Simulation summary

According to B3LYP, rhombohedral La2MgO6Zr (R-3) has a frequency of the lowest Γ-point optical mode (negative values denote imaginary frequencies) of -49.27 cm^-1.
According to DFT-PBEsol, Rb2SeF4Br2 (I4/mmm) has a frequency of the lowest Γ-point optical mode (negative values denote imaginary frequencies) of 23.31 cm^-1, an average high-frequency dielectric constant of 3.177, a direction-averaged n(0) of 1.782 and a birefringence Δn (n_e − n_o) of 0.622.
According to DFT-r2SCAN, orthorhombic Cl2LiTl (Cmcm) (+3% biaxial strain in the (010) plane) has a frequency of the lowest Γ-point optical mode (negative values denote imaginary frequencies) of -25.92 cm^-1, an average high-frequency dielectric constant of 3.347 and a direction-averaged n(0) of 1.829.
At the DFT-PBEsol level, cubic NiTa7 (Im-3m) shows a frequency of the lowest Γ-point optical mode (negative values denote imaginary frequencies) of 70.75 cm^-1.
At the GFN1-xTB (tight binding) level, monoclinic Al2Ga2P3Sb (C2) (at 6 GPa) shows a frequency of the lowest Γ-point optical mode (negative values denote imaginary frequencies) of 52.85 cm^-1.
At the HSE12 level, tetragonal AgBi2Ca (P4/nmm) shows a frequency of the lowest Γ-point optical mode (negative values denote imaginary frequencies) of -46.45 cm^-1.
According to MACE-MPA-0 (machine-learned potential), orthorhombic GeKNO (Pmmn) has a frequency of the lowest Γ-point optical mode (negative values denote imaginary frequencies) of -423.2 cm^-1.
According to DFT-HSE06, hexagonal GaPtSc (P63/mmc) (on the lattice of TiPtGa) has a frequency of the lowest Γ-point optical mode (negative values denote imaginary frequencies) of 91.70 cm^-1.
According to DFT-HSE06, rhombohedral AsB5PSb3 (R3m) has a frequency of the lowest Γ-point optical mode (negative values denote imaginary frequencies) of 74.00 cm^-1.
At the PET-OMat-S (machine-learned potential) level, hexagonal Ca2GeSnZn2 (P-6m2) shows a frequency of the lowest Γ-point optical mode (negative values denote imaginary frequencies) of -63.24 cm^-1.
At the SevenNet-0 (machine-learned potential) level, rhombohedral CrF6Pb (R-3) (remark: doubtful: it relaxed to a cell whose proportions differ from the given one's by over 8%) shows a frequency of the lowest Γ-point optical mode (negative values denote imaginary frequencies) of 63.23 cm^-1.
At the SevenNet-0 (machine-learned potential) level, BaCd2 (Fd-3m) shows a frequency of the lowest Γ-point optical mode (negative values denote imaginary frequencies) of 44.55 cm^-1.
At the DFT-r2SCAN level, B2 CoFe (Pm-3m) (-2% biaxial strain in the (111) plane) shows a frequency of the lowest Γ-point optical mode (negative values denote imaginary frequencies) of 276.6 cm^-1.
At the PET-OMat-S (machine-learned potential) level, tetragonal Ba4CdTe5 (I4/mmm) shows a frequency of the lowest Γ-point optical mode (negative values denote imaginary frequencies) of -82.98 cm^-1.
According to DFT-PBEsol, hexagonal caesium bifluoride (CsHF2) (P63/mmc) has a frequency of the lowest Γ-point optical mode (negative values denote imaginary frequencies) of 11.37 cm^-1, an average high-frequency dielectric constant of 1.861, a direction-averaged n(0) of 1.364 and a birefringence Δn (n_e − n_o) of 0.022.
At the DFT-PBEsol level, NbRhZn (I4mm) shows a frequency of the lowest Γ-point optical mode (negative values denote imaginary frequencies) of 168.8 cm^-1.
At the DFT-r2SCAN level, In2BiSbSe4 (P2/m) shows a frequency of the lowest Γ-point optical mode (negative values denote imaginary frequencies) of -48.28 cm^-1.
At the PBEsol+D3 level, LiInO2 (R-3m) shows a frequency of the lowest Γ-point optical mode (negative values denote imaginary frequencies) of 156.3 cm^-1.
According to PET-MAD-S 1.6 (machine-learned potential), orthorhombic Ge2MoSi2Ta (Amm2) has a frequency of the lowest Γ-point optical mode (negative values denote imaginary frequencies) of 141.5 cm^-1.
According to DFT-r2SCAN, B11 TiAg (P4/nmm) (+2.4% shear strain between [100] and [001]) has a frequency of the lowest Γ-point optical mode (negative values denote imaginary frequencies) of 90.17 cm^-1.
According to DFT-r2SCAN, trigonal AlAs2B3P2 (P3m1) has a frequency of the lowest Γ-point optical mode (negative values denote imaginary frequencies) of 75.20 cm^-1.
At the DFT-PBEsol level, L10 NiFe (P4/mmm) (+3.6% shear strain between [001] and [100]) shows a frequency of the lowest Γ-point optical mode (negative values denote imaginary frequencies) of 206.2 cm^-1.
According to MACE-MPA-0 (machine-learned potential), hexagonal zirconium orthosilicate (ZrSiO4) (P63mc) has a frequency of the lowest Γ-point optical mode (negative values denote imaginary frequencies) of 25.56 cm^-1.
At the DFT-PBEsol level, trigonal CaO6SeSi (P312) (on the lattice of CaGeSeO6) shows a frequency of the lowest Γ-point optical mode (negative values denote imaginary frequencies) of 171.0 cm^-1, an average high-frequency dielectric constant of 3.715, a direction-averaged n(0) of 1.927 and a birefringence Δn (n_e − n_o) of -0.241.